DFT results

Calculations on SnGe₂Se₃ (space group P3m1, trigonal) (at 300 K) with r2SCAN+rVV10 yield a force from third-order IFCs as % of that from second-order IFCs at classical thermal displacements of 22, a four-phonon scattering as a percentage of all scattering of heat-carrying phonons of 11 and a percentage contribution of tunneling to thermal conductivity of 19. With r2SCAN+rVV10, we obtain for melt-quenched amorphous silicon aluminum oxynitride (Si₀.₇₃Al₀.₂₇O₀.₈₇₅N₀.₆₆) (remark: a learned potential made the glass) a Cahill minimum lattice thermal conductivity at 300 K of 1.4 W/(m K), a Cahill minimum lattice thermal conductivity κ_min at high temperature of 2.0 W/(m K), a longitudinal wave velocity of 8.43 km s⁻¹ and a shear wave velocity of 4.83 km s⁻¹. Calculations on PdNi₃Co (space group P2₁/m, monoclinic) with r²SCAN yield a nearest-neighbour spacing d(Ni–Ni) of 2.38 Å, a NN Co–Ni separation of 2.40 Å and a nearest-neighbour spacing d(Pd–Pd) of 2.55 Å. With HSE06, we obtain for Sc2HfGaC (space group P4/mmm) an atomic volume of 17.6 A^3/atom. Calculations on Ni₂Co₃Rh (space group Amm2, orthorhombic) (+2.4% biaxial strain in the (001) plane) with PBEsol yield a maximum first-shell bond length around nickel of 2.651 Å and a (001) out-of-plane strain of -1.896 %. With r2SCAN+rVV10, we obtain for ordered Sn₀.₅Ge₀.₅ (space group F-43m, cubic) a density of 5.59 g/cm³, a cohesion energy of 3.73 eV/atom and a total DOS at the Fermi energy of 0.003 per eV per atom. Calculations on Sn₂NpLiCl₈ (space group P-1, triclinic) with r2SCAN+U yield an enthalpy of formation of -1.66 eV/atom. With r2SCAN+rVV10, we obtain for InCaAs (space group P4/nmm, tetragonal) an optical reflectivity R at 450 nm of 33 %, an optical reflectivity R at 550 nm of 37 %, an optical reflectivity R at 633 nm of 37 % and an optical reflectivity R at 650 nm of 36 %.